Compound & Space group & Method & Result \\
\hline
La$_4$GeSbTe$_2$ & P2/m, no. 10 & r2SCAN+rVV10 & plasma frequency 3.05 eV; rms Fermi velocity 6.34 ×10⁵ m/s; resistivity times mean free path 33.6 ×10⁻¹⁶ Ω m²; lowest plasma frequency 2.98 eV; highest plasma frequency 3.10 eV; resistivity times mean free path along best axis 32.7 ×10⁻¹⁶ Ω m² \\
La$_2$NpN$_4$ (lanthanum neptunium nitride) & Pbam, no. 55 & DFT-r2SCAN & net magnetic moment 0.00 μB/atom \\
Li$_4$HfS$_4$ (lithium hafnium sulfide) & C2/m, no. 12 & DFT-r2SCAN & energy above hull 42 meV/atom; cohesive energy 4.34 eV/atom; density 3.24 g/cm³; formation energy with spin-orbit coupling -1.620 eV/atom \\
Hf$_3$Ni$_2$Rh intermetallic & Cmmm, no. 65 & DFT-r2SCAN & interband ε2 (0.5 eV) 80; interband ε2 (0.75 eV) 51; interband ε2 (1 eV) 41; interband ε2 (1.25 eV) 25; interband ε2 (1.5 eV) 17; interband ε2 (2 eV) 12 \\